First-principles data

DFT (PBEsol) predicts that LaY2TiO6 [P3m1] (remark: another spin order may be lower) has a magnetic moment of 1.0 μB/formula unit. r2SCAN meta-GGA gives Ga3BO6 [Pna2_1] a magnetic moment of 0.00 μB per formula unit.